Simulation summary

* CePuO₄ [R-3m]: r2SCAN energy above the convex hull 0.0 meV atom⁻¹, energy of cohesion 6.75 eV per atom, density 9.36 g/cm3, DFT+SOC formation energy -3.646 eV per atom
* Na3V3O8 [C2/m]: r2SCAN+U energy above the convex hull 8 meV atom⁻¹, density 3.30 g/cm3
* C₇H₅IO [P2₁/c]: r2SCAN+rVV10 energy above the convex hull 242 meV atom⁻¹, energy of cohesion 5.06 eV per atom, density 2.32 g/cm3, DFT+SOC formation energy -0.059 eV per atom
* RbLi₂Sb [Pmmn]: r2SCAN+rVV10 energy above the convex hull 0.0 meV atom⁻¹, energy of cohesion 2.40 eV per atom, density 3.16 g/cm3, DFT+SOC formation energy -0.684 eV per atom
* Ca₃VCl₈ [R-3m]: r2SCAN+U+rVV10 energy above the convex hull 41 meV atom⁻¹, density 2.42 g/cm3
* C₁₄H₁₈Cl₂N₂S₂ [P2₁/c]: r2SCAN+rVV10 energy above the convex hull 168 meV atom⁻¹, energy of cohesion 4.57 eV per atom, density 1.40 g/cm3
* CaPtP2O7 [Imma]: r2SCAN energy above the convex hull 9 meV atom⁻¹, energy of cohesion 5.44 eV per atom, density 4.87 g/cm3, DFT+SOC formation energy -2.309 eV per atom
* Al₂VO₄(OH)₃ [C2/m]: r2SCAN energy above the convex hull 0.0 meV atom⁻¹, energy of cohesion 5.32 eV per atom, density 2.66 g/cm3
* Li₂Pb₂US₆ [C2/m]: r2SCAN+rVV10 energy above the convex hull 60 meV atom⁻¹, energy of cohesion 4.20 eV per atom, density 5.35 g/cm3, DFT+SOC formation energy -1.092 eV per atom
* Na₃EuF₇ [Cm]: r2SCAN energy above the convex hull 34 meV atom⁻¹, energy of cohesion 4.10 eV per atom, density 3.73 g/cm3
* arsenopyrite-type RuSbTe: r2SCAN energy above the convex hull 18 meV atom⁻¹, energy of cohesion 4.06 eV per atom, density 8.70 g/cm3, DFT+SOC formation energy -0.353 eV per atom; vs experiment: density = 8.87 g/cm³ (arsenopyrite type, 298 K, X-ray density)
* KNpCl₆ [P-31c]: r2SCAN+rVV10 energy above the convex hull 21 meV atom⁻¹, energy of cohesion 3.71 eV per atom, density 3.30 g/cm3, DFT+SOC formation energy -1.980 eV per atom
* Cs2Ag2TiS4 [P42/mcm]: r2SCAN+rVV10 energy above the convex hull 0.0 meV atom⁻¹, energy of cohesion 3.99 eV per atom, density 4.46 g/cm3
* MoSeS [P-3m1]: r2SCAN+rVV10 energy above the convex hull 10 meV atom⁻¹, energy of cohesion 4.79 eV per atom, density 5.93 g/cm3
* FrCu₂IBr₂ [P2₁/m]: r2SCAN+rVV10 energy above the convex hull 0.0 meV atom⁻¹, density 5.80 g/cm3, DFT+SOC formation energy -0.860 eV per atom
* CuO [I4/m]: r2SCAN+U energy above the convex hull 76 meV atom⁻¹, density 5.76 g/cm3; vs experiment: CuO (C2/c): density = 6.4 g/cm³ (293 to 298 K)
* LiTl₂US₄ [P2/m]: r2SCAN energy above the convex hull 16 meV atom⁻¹, energy of cohesion 4.06 eV per atom, density 6.54 g/cm3, DFT+SOC formation energy -1.151 eV per atom
* Mg₂ScNpN₄ [P2/m]: r2SCAN energy above the convex hull 51 meV atom⁻¹, energy of cohesion 5.32 eV per atom, density 6.74 g/cm3, DFT+SOC formation energy -1.471 eV per atom
* Li2Al2CrSbO8 [Cm]: r2SCAN+U energy above the convex hull 0.0 meV atom⁻¹, density 4.57 g/cm3, DFT+SOC formation energy -2.611 eV per atom
* Mg2Ni3O8 [C2/m]: r2SCAN+U energy above the convex hull 74 meV atom⁻¹, density 4.68 g/cm3
* K2MnZr2S6 [C2/m]: r2SCAN+rVV10 energy above the convex hull 0.0 meV atom⁻¹, energy of cohesion 4.92 eV per atom, density 3.15 g/cm3
* Ca₂YMoO₆ [C2/m]: r2SCAN+U energy above the convex hull 53 meV atom⁻¹, density 4.56 g/cm3
* SrBiBS₄ [C2/m]: r2SCAN+rVV10 energy above the convex hull 19 meV atom⁻¹, energy of cohesion 4.36 eV per atom, density 4.49 g/cm3, DFT+SOC formation energy -1.025 eV per atom
* Cs₃CeAc₃Se₈ [R-3m]: r2SCAN+rVV10 energy above the convex hull 49 meV atom⁻¹, energy of cohesion 4.68 eV per atom, density 5.18 g/cm3, DFT+SOC formation energy -2.028 eV per atom